Computed values

[PBEsol+DMFT at 600 K with a fixed double counting] NbPtGe [Pnma]: magnetic-ion PDOS normalized to the total DOS at the poorer DMFT gap edge (0 when the gap is absent or determined by a wide band) = 0.00 %
[PBEsol+DMFT at 600 K] A-site-ordered perovskite CaMn₃V₄O₁₂: magnetic-ion PDOS normalized to the total DOS at the poorer DMFT gap edge (0 when the gap is absent or determined by a wide band) = 0.00 %
[r2SCAN+DMFT at 600 K with a fixed double counting] TiMn₂SiC₂ [P6₃/mmc], double counting: fixed, bands: r2scan, kelvin: 600: magnetic-ion PDOS normalized to the total DOS at the poorer DMFT gap edge (0 when the gap is absent or determined by a wide band) = 0.00 %
[r2SCAN+DMFT at 600 K with a fixed double counting] Co₃Ni [P6₃/mmc], double counting: fixed, bands: r2scan, kelvin: 600: magnetic-ion PDOS normalized to the total DOS at the poorer DMFT gap edge (0 when the gap is absent or determined by a wide band) = 0.00 %
[PBEsol+DMFT at 600 K with a fixed double counting] Sc₃VC₄ [Immm], double counting: fixed, bands: pbesol, kelvin: 600: magnetic-ion PDOS normalized to the total DOS at the poorer DMFT gap edge (0 when the gap is absent or determined by a wide band) = 0.00 %
[PBEsol+DMFT at 600 K] Ruddlesden-Popper Ba₂RuO₄: magnetic-ion PDOS normalized to the total DOS at the poorer DMFT gap edge (0 when the gap is absent or determined by a wide band) = 0.00 %
[PBEsol+DMFT at 600 K with U = 5.6 eV and a fixed double counting] HfTiCrMn3 [R-3m], u: 5.6, double counting: fixed, bands: pbesol, kelvin: 600: magnetic-ion PDOS normalized to the total DOS at the poorer DMFT gap edge (0 when the gap is absent or determined by a wide band) = 0.00 %
[PBEsol+DMFT at 600 K with a fixed double counting] Mn5Co3 [Cmmm]: magnetic-ion PDOS normalized to the total DOS at the poorer DMFT gap edge (0 when the gap is absent or determined by a wide band) = 0.00 %
[r2SCAN+DMFT at 600 K] orthorhombic copper germanate [Pmma], double counting: following, bands: r2scan, kelvin: 600: magnetic-ion PDOS normalized to the total DOS at the poorer DMFT gap edge (0 when the gap is absent or determined by a wide band) = 47 %
[PBEsol+DMFT at 600 K with a fixed double counting] Fe₉Ge [C2/m], double counting: fixed, bands: pbesol, kelvin: 600: magnetic-ion PDOS normalized to the total DOS at the poorer DMFT gap edge (0 when the gap is absent or determined by a wide band) = 0.00 %
[r2SCAN+DMFT at 600 K with a fixed double counting] Fe₆Ga [R-3m]: magnetic-ion PDOS normalized to the total DOS at the poorer DMFT gap edge (0 when the gap is absent or determined by a wide band) = 0.00 %, average long-lived magnetic moment of the Fe atoms from DMFT = 1.67 μB
[r2SCAN+DMFT at 600 K] NbV₃O₈ [Cm]: magnetic-ion PDOS normalized to the total DOS at the poorer DMFT gap edge (0 when the gap is absent or determined by a wide band) = 25 %